First-principles data

[r2SCAN] Y2Ru12Si7 [P-6], 99Ru Mössbauer spectrum: site-averaged isomer shift δIS (rel. to Ru metal) = -0.27 mm/s
[r2SCAN] B6 La3 Ru8 [Fmmm, No. 69], Ru-99 Mossbauer data: site-averaged isomer shift δIS (rel. to Ru metal) = -0.15 mm/s
[r2SCAN] Mn5 Ru6 Si1 [Immm, No. 71], Ru-99 Mossbauer data: site-averaged isomer shift δIS (rel. to Ru metal) = -0.18 mm/s
[r2SCAN] TiRuB [Pbam], 99Ru Mössbauer spectrum: site-averaged isomer shift δIS (rel. to Ru metal) = -0.06 mm/s
[r2SCAN] Ba7Ru4O15Cl2 [R-3m], 99Ru Mössbauer spectrum: site-averaged isomer shift δIS (rel. to Ru metal) = -0.12 mm/s